DFT results

hexagonal Mo2Ru3Ni [P-6m2, hexagonal], sheared by +2.25% between the [11-20] and [1-100] axes | HSE06 (remark: doubtful) | energy relative to the unstrained cell: 2.675 meV/atom | shear stress: 2.676 GPa
rhombohedral AlCrO3 [R-3, rhombohedral] | r2SCAN+U | net magnetic moment: 0.00 μB per atom
hexagonal ordered MoTe1.5Se0.5 [P-6m2, hexagonal] | r2SCAN+rVV10 shifted to the HSE06 gap | computed onset above band gap: 0.81 eV | onset of direct absorption at 10 per μm: 1.61 eV | direct absorption at 589 nm: 34 per μm | efficiency of an ideal solar cell 0.5 μm thick by direct absorption: 8.3 %
Li2PdRh2O6 [C2/m] | r2SCAN shifted to the HSE06 gap | refractive index at 589 nm (perpendicular to the ab plane): 2.48 | refractive index at 589 nm (along a): 3.37 | refractive index at 589 nm (along b): 3.52
trigonal ordered Si0.5Ge0.5 [P-3m1, trigonal] | r2SCAN | volume: 21.3 Å³ per atom
tetragonal CrPd5Cu4 [P4/mmm, tetragonal] | r2SCAN | bulk modulus: 167 GPa
tetragonal Ti2Pt2Cu [P4/mbm, tetragonal] | r2SCAN | states at Fermi level with spin-orbit coupling: 0.60 per eV per atom | cohesive energy with spin-orbit coupling: 5.36 eV/atom
orthorhombic In3AlSbN3 [Pmm2, orthorhombic] | HSE06 | shear modulus (Hill average): 44.75 GPa | Young's modulus (Hill average): 117.8 GPa | Poisson's ratio (Hill average): 0.316 | longitudinal speed of sound in a polycrystal: 5.166 km/s | transverse speed of sound in a polycrystal: 2.679 km/s | elastic Debye temperature: 341.8 K